Computed values

r2SCAN meta-GGA predicts that Ca6PdAg5 [Cmmm] has a reflectance (450 nm) of 49 %, a reflectance (550 nm) of 71 %, a reflectance (633 nm) of 75 % and a reflectance (650 nm) of 75 %.